First-principles data

formula  symmetry  theory  result
Sr2Ca(PO4)2  R-3m  an estimate of Ce³⁺'s light (r2SCAN+U ΔSCF and a learned potential's force constants)  estimated ΔE_Stokes(Ce³⁺) 0.63 eV; estimated spectral width of each of the two luminescence bands of trivalent cerium at 300 K 314 meV
Be2Ru2Sc  P4/mbm  r2SCAN meta-GGA  ΔE_hull 2 meV per atom; cohesive energy Ec 5.32 eV per atom; volumetric mass density 7.16 g/cm^3
Gd2O2Te  I4/mmm  HSE06 hybrid DFT  computed band-gap energy 2.0 eV
Co4DyB  P6/mmm  r2SCAN meta-GGA  width of the energy range where the principal components of Re ε differ in sign 0.00 eV; mean interband ε″ (800–2500 nm) 48
AuBa4O  P21/m  r2SCAN meta-GGA  compression modulus 15 GPa
Zn3Ba2Si4  C2/m  r2SCAN meta-GGA  DOS(EF) 0.11 per eV per atom
CoMoP  P-62m  r2SCAN meta-GGA  molybdenum 4d density of states at the Fermi energy per eV per molybdenum atom 0.73; cobalt 3d density of states at the Fermi energy per eV per cobalt atom 0.70; phosphorus 3p density of states at the Fermi energy per eV per phosphorus atom 0.044
AlInCu2Se2S2  P1  r2SCAN meta-GGA  strongest infrared line wavenumber 419 cm-1; intensity of the strongest infrared line 477 km/mol; summed IR intensity ΣI_IR 1952 km/mol; highest polar LO phonon frequency 443 cm-1